compound	space group	theory	remark	result
rhombohedral BeK4As2	R-3m	r2SCAN+rVV10	-	unit cell volume (hexagonal axes) 706.9 Å³; number of atoms in the cell 21; volume per atom 33.66 Å³
trigonal GaMgAt5	P-3m1	r2SCAN+rVV10	-	unit cell volume 672.6 Å³; number of atoms in the cell 14; volume per atom 48.04 Å³
cubic Ti3Al (trititanium aluminide)	Fm-3m	DFT-LDA	-	volume of the unit cell (16 atoms) 250.3 Å³
rhombohedral ordered Ga1.25Al0.75NAs	R3m	DFT (r2SCAN)	-	unit cell volume (hexagonal axes) 793.0 Å³; number of atoms in the cell 48
perovskite praseodymium scandate	-	revPBE	-	unit cell volume (Z = 4) 272.8 Å³
trigonal Ga2AlIn3P3As3	P31m	DFT (PBE)	-	conventional cell volume (Z = 1) 300.0 Å³; volume per atom 25.00 Å³
WRuNi2	I4/mmm	LAK	-	unit cell volume (8 atoms) 104.3 Å³
tetragonal Li2InNaRb4Te4	I-42m	WC	-	unit cell volume (Z = 2) 854.2 Å³
monoclinic In6P5As	Cm	DFT (PBEsol)	-	unit-cell volume 618.7 Å³; number of atoms in the cell 24
orthorhombic Ir6Hf3ScY2	Immm	MACE-MPA-0 (machine-learned potential)	doubtful: it relaxed to a cell whose proportions differ from the given one's by over 8%	unit-cell volume 442.9 Å³; number of atoms in the cell 24; volume per atom 18.45 Å³
Sc2CdIn	Fm-3m	BEEF-vdW	-	unit cell volume 362.1 Å³; number of atoms in the cell 16
trigonal CuAlSe2 (copper aluminum diselenide)	P3m1	MS-B86bl	-	unit cell volume (Z = 1) 88.89 Å³
monoclinic PbTl2Te2	Cm	r2SCAN+rVV10	-	unit-cell volume (Z = 6) 1006 Å³; volume per atom 33.55 Å³
BaMg6Zn4	P-6m2	PET-OMAD-S (machine-learned potential)	-	unit cell volume (11 atoms) 236.1 Å³
RbF	I41md	r2SCAN+rVV10	-	cell volume V 170.2 Å³; number of atoms in the cell 8
orthorhombic ordered Li2Sn0.5Si0.5P2	Amm2	DFT (PBEsol)	-	unit cell volume (20 atoms) 360.5 Å³